crystal  space group  case  functional  cubic forces at classical thermal displacements percent of harmonic  four phonon percent of heat carrying phonons scattering  tunnelling percent of conductivity
O7 Rh1 Sb1 Y2  Imma, No. 74  at 600 K  DFT-r2SCAN  19  12  17
Lu2 O4 Zn1  C2/m, No. 12  at 300 K  DFT-r2SCAN  15  22  13
Mg2 O8 V3  C2/m, No. 12  at 600 K  r2SCAN+U  21  10  26
lithium nitridotungstate  P42/nmc, No. 137  at 300 K  DFT-r2SCAN  17  4  6
beta-iron monoboride  Pnma, No. 62  at 300 K  DFT-r2SCAN  15  8  0.00
Ba2ZnGe2O7  P-421m  at 600 K  DFT-r2SCAN  23  22  34
lanthanum(III) selenide  P21/m, No. 11  at 300 K  r2SCAN+rVV10  18  5  6
Ba2 O6 Os1 Y1  Fm-3m, No. 225  at 600 K  DFT-r2SCAN  22  28  11